Within r²SCAN+rVV10 with HSE06 band edges, Zr at the Sc position (Zr(Sc)) in BaAgScSe3 (P21/m, No. 11) is found to have an unpaired-spin count for q = +1 of 0.00 and an unpaired-spin count for q = 0 of 1.
A Ga-on-Ca antisite defect (Ga(Ca)) in calcium selenogallate (Fddd, No. 70) (site 8a at 0.12 0.12 0.12) was studied in r²SCAN with HSE06 band edges, where its unpaired-spin count for q = +1 equals 0.00, its unpaired-spin count for q = 0 equals 1 and its unpaired-spin count for q = -1 equals 0.00.
Within r²SCAN+rVV10 with HSE06 band edges, Ti at the Al position (Ti(Al)) in aluminum selenide (Cc, No. 9) (site 4a at 0.03 0.25 0.5) is found to have an unpaired-spin count for q = +1 of 0.00, an unpaired-spin count for q = 0 of 1 and an unpaired-spin count for q = -1 of 2.
Within r²SCAN with HSE06 band edges, Li at the Sr position (Li(Sr)) in Sr6Al7O16F (I-42d, No. 122) (site 8d at 0.64 0.25 0.12) (remark: further charges may be stable) is found to have an unpaired-spin count for q = 0 of 1 and an unpaired-spin count for q = -1 of 0.00.
Within r²SCAN with HSE06 band edges, N at the O position (N(O)) in Ba3ZnPtO6 (R-3c, No. 167) is found to have an unpaired-spin count for q = +1 of 2, an unpaired-spin count for q = 0 of 1 and an unpaired-spin count for q = -1 of 0.00.
Se at the As position (Se(As)) in nowackiite (Cu6Zn3As4S12) (site 9b at 0.16 0.12 1.0) was studied in r²SCAN with HSE06 band edges (remark: further charges may be stable), where its unpaired-spin count for q = +1 equals 0.00, its unpaired-spin count for q = 0 equals 1, its unpaired-spin count for q = -1 equals 0.00 and its unpaired-spin count for q = -3 equals 0.00.
Within r²SCAN+rVV10 with HSE06 band edges, Sb at the Sn position (Sb(Sn)) in BaZnSnS4 (Fdd2, No. 43) (site 16b at 0.11 0.38 0.75) is found to have an unpaired-spin count for q = +1 of 0.00, an unpaired-spin count for q = 0 of 1 and an unpaired-spin count for q = -1 of 0.00.
Within r²SCAN with HSE06 band edges, interstitial Zr in Zr3O3N2 (Cmcm) (remark: further charges may be stable) is found to have an unpaired-spin count for q = +4 of 0.00, an unpaired-spin count for q = +3 of 1, an unpaired-spin count for q = +2 of 0.00, an unpaired-spin count for q = +1 of 1 and an unpaired-spin count for q = 0 of 0.00.